Simulation summary

According to r2SCAN+rVV10, Ta₀.₇₅La₀.₁₉Zn₀.₀₆O₂.₂₂ glass (remark: a learned potential made the glass) has a c_v (harmonic, 500 K) of 0.353 J/(g K) and a c_v (harmonic, 600 K) of 0.366 J/(g K). At the r2SCAN+rVV10 level, amorphous Zn79Ga21 oxide (remark: a learned potential made the glass) shows a c_v (harmonic, 500 K) of 0.569 J/(g K) and a c_v (harmonic, 600 K) of 0.585 J/(g K).